* Mg2SnGeO6 (R3): MACE-MPA-0 (machine-learned potential) volume of the unit cell (hexagonal axes, 30 atoms) 320.6 Å³, volume per atom 10.69 Å³
* tetragonal BaYCu₂O₅ (barium yttrium copper oxide) (P4/mmm): DFT (PBE) cell volume V 114.6 Å³, number of atoms in the cell 9
* tetragonal intermetallic V₂Pd (P4/nmm): r2SCAN+D3(BJ)-ATM+SOC volume of the conventional unit cell 82.11 Å³, number of formula units Z 2
* Mg6NbV2Pb3 (C2/m): HSE06 hybrid DFT volume of the unit cell 497.9 Å³, number of formula units Z 2, volume per atom 20.75 Å³
* C15 Laves phase TaV₂: DFT (PBEsol) volume of the conventional unit cell (Z = 8) 350.7 Å³
* cubic K₃InCl₆ (potassium indium chloride) (Fm-3m): r2SCAN meta-GGA cell volume 1272 Å³, number of formula units Z 4, volume per atom 31.81 Å³
* monoclinic LaN₂ (lanthanum nitride) (C2/c): DFT (PBEsol) unit cell volume (Z = 4) 170.1 Å³, volume per atom 14.17 Å³
* trigonal WMoN₂ (tungsten molybdenum nitride) (P-3m1): PET-OMAD-S (machine-learned potential) cell volume V 39.54 Å³, number of formula units Z 1
* rhombohedral intermetallic AgInSn (R-3m): DFT (PBEsol) volume of the conventional unit cell (hexagonal axes) 429.5 Å³, number of formula units Z 6
* AgIn2AsS2 (I-4m2): r2SCAN meta-GGA cell volume 310.7 Å³, number of formula units Z 2
* tetragonal Ca₂NiPt₄Si₃ (calcium nickel platinum silicide) (P-4m2): r2SCAN meta-GGA cell volume V 171.7 Å³, number of formula units Z 1
* Cu2WTe4 (I-42m): r2SCAN+rVV10 volume of the unit cell (14 atoms) 389.3 Å³